r2SCAN+rVV10 gives TiZnCs₂S₄ [#70] a unit cell volume (Z = 8) of 1942 Å³ and a volume per atom of 30.35 Å³.

DFT-r2SCAN predicts that Al₂Sr₃O₆ [#167] has a conventional cell volume (hexagonal axes, 198 atoms) of 3037 Å³.

vdW-DF-cx gives BiAs [#160] a conventional cell volume (hexagonal axes, 6 atoms) of 164.2 Å³ and a volume per atom of 27.37 Å³.

r2SCAN+U gives Mn₂K₃RbF₁₂ [#115] a conventional cell volume of 277.4 Å³, a number of formula units Z of 1 and a volume per atom of 15.41 Å³.

DFT-HSE06 gives SrZrP2O8 [P-3m1] a cell volume of 169.8 Å³, a number of atoms in the cell of 12 and a volume per atom of 14.15 Å³.

vdW-DF2 predicts that ZnPd₅ [#12] has a unit cell volume (Z = 2) of 200.4 Å³.

DFT-HSE06 predicts that Cu3Au-type Ir₃Nb has a unit cell volume of 58.42 Å³ and a number of formula units Z of 1.

r2SCAN+U predicts that Cu₂CeCsCl₈ [#12] has a conventional cell volume of 768.5 Å³ and a number of formula units Z of 2.

DFT-r2SCAN gives Mo₅V₄Al [#123] a unit cell volume (10 atoms) of 145.3 Å³.

DFT-r2SCAN gives PtPdAc₂ [#38] a conventional cell volume (8 atoms) of 224.3 Å³.

DFT-HSE06 predicts that Ca₂GeSe₄ [#11] has a cell volume V (14 atoms) of 369.9 Å³.

r2SCAN+U gives CuKO₂ [#62] a volume of the conventional unit cell (16 atoms) of 283.4 Å³.

r2SCAN+rVV10 gives GaAgBa₃Te₅ [#62] a cell volume V of 1418 Å³, a number of formula units Z of 4 and a volume per atom of 35.44 Å³.

DFT-PBEsol predicts that Ir₂ZnSe₄ [#227] has a unit cell volume (56 atoms) of 1140 Å³ and a volume per atom of 20.36 Å³.

DFT-r2SCAN predicts that Al₃InZn₂O₈ [#166] has a unit-cell volume (hexagonal axes) of 430.1 Å³ and a number of formula units Z of 3.

optB86b-vdW gives SbTeSe [#12] a unit cell volume (Z = 4) of 360.8 Å³ and a volume per atom of 30.07 Å³.

r2SCAN+rVV10 predicts that Ni₃MoAs₃ [#38] has a conventional cell volume (Z = 20) of 1959 Å³.

DFT-HSE06 gives Ga₂Al₂GeSb₂Te [#5] a unit cell volume (16 atoms) of 448.4 Å³.

PET-OMAD-S (machine-learned potential) predicts that Al₂GaPAs₂ [#71] has a cell volume (12 atoms) of 210.3 Å³.

PET-OMat-S (machine-learned potential) gives perovskite ScYO₃ a unit cell volume of 250.3 Å³, a number of formula units Z of 4 and a volume per atom of 12.52 Å³.

DFT-r2SCAN gives Zn₂NiSr₃Sb₄ [#8] a unit cell volume (Z = 2) of 545.4 Å³.

PW91 gives AlSb a cell volume of 241.9 Å³, a number of atoms in the cell of 8 and a volume per atom of 30.24 Å³.

DFT-PBEsol gives BeMg₃ [#194] a unit cell volume (Z = 2) of 146.3 Å³.

r2SCAN+rVV10 gives HgTe [#136] a conventional cell volume (Z = 4) of 296.0 Å³ and a volume per atom of 37.00 Å³.